{"formula": "PrV2O6(IO3)", "sg": "Pbcm", "xc": "r2SCAN", "mean phonon frequency (Pr) [cm-1]": 133, "mean phonon frequency (V) [cm-1]": 387, "mean phonon frequency (I) [cm-1]": 204, "mean phonon frequency (O) [cm-1]": 426}
{"formula": "Sb2Te3", "sg": "P-3m1, no. 164", "xc": "r²SCAN+rVV10", "mean phonon frequency (Sb) [cm-1]": 91, "mean phonon frequency (Te) [cm-1]": 89}
{"formula": "Bi2Ni4Zr3Sb2", "sg": "I-42m, no. 121", "xc": "r2SCAN", "mean phonon frequency (Zr) [cm-1]": 178, "mean phonon frequency (Ni) [cm-1]": 193, "mean phonon frequency (Bi) [cm-1]": 102, "mean phonon frequency (Sb) [cm-1]": 145}
{"formula": "Cr2Mg3Si3O12 garnet", "xc": "r²SCAN+U", "mean phonon frequency (Mg) [cm-1]": 222, "mean phonon frequency (Cr) [cm-1]": 346, "mean phonon frequency (Si) [cm-1]": 585, "mean phonon frequency (O) [cm-1]": 507}
{"formula": "Ca2HfO4", "sg": "Pbca", "xc": "r2SCAN", "mean phonon frequency (Ca) [cm-1]": 226, "mean phonon frequency (Hf) [cm-1]": 161, "mean phonon frequency (O) [cm-1]": 399}
{"formula": "CoSr2O2Cl2", "sg": "I4/mmm, no. 139", "xc": "r²SCAN+U", "mean phonon frequency (Sr) [cm-1]": 131, "mean phonon frequency (Co) [cm-1]": 203, "mean phonon frequency (O) [cm-1]": 362, "mean phonon frequency (Cl) [cm-1]": 156}
{"formula": "CrAuTe4", "sg": "P2/m, no. 10", "xc": "r²SCAN+rVV10", "mean phonon frequency [cm-1]": 122, "Debye temperature of the mean phonon frequency [K]": 235, "widest phonon gap [cm-1]": 30, "zero point energy [meV/atom]": 22.8, "isochoric specific heat at 298 K [J/(g K)]": 0.190}
{"formula": "Be3ZnTe4", "sg": "P-43m, no. 215", "xc": "r2SCAN", "mean phonon frequency (Zn) [cm-1]": 154, "mean phonon frequency (Be) [cm-1]": 416, "mean phonon frequency (Te) [cm-1]": 119}